Calculations on Sc6Mn3Ni6Ir2Ga in P-3m1 with DFT (r2SCAN) yield an enthalpy of formation of -0.56 eV per atom. With r²SCAN+U, we obtain for CuFeO2 in Amm2 a density of 6.07 g/cm^3 and an energy relative to competing phases of 260 meV/atom. Measurements on CuFeO2 (delafossite, R-3m) find a density of 5.41 g/cm³. With HSE06 with spin–orbit coupling, we obtain for holes in PbZrO3 in Amm2 a thermoelectric power (TEP) at 900 K with doping of 1e+18 per cubic centimetre of 620 μV/K, a thermoelectric power (TEP) at 900 K with doping of 1e+19 per cubic centimetre of 424 μV/K, a thermoelectric power (TEP) at 900 K with doping of 1e+20 per cubic centimetre of 243 μV/K and a thermoelectric power (TEP) at 900 K with doping of 1e+21 per cubic centimetre of 136 μV/K. With r²SCAN+rVV10, we obtain for C6H10N4O8S2Zn in P-1 an energy above the convex hull of 205 meV/atom, a cohesive energy of the solid of 4.47 eV per atom and a density of 2.19 g/cm^3.